DFT results

formula & space group & case & theory & remark & result \\
\hline
cubic VZn$_{7}$ & Fm$\bar{3}$m, cubic & Cr$_{V}$, 1 in 4 & DFT-PBEsol & doubtful & substitutional energy 0.25 eV \\
tetragonal Tm$_{2}$Cu$_{2}$In & P4/mbm, tetragonal & - & DFT-r2SCAN & - & ρλ along the worst axis 18.5 ×10⁻¹⁶ Ω m² \\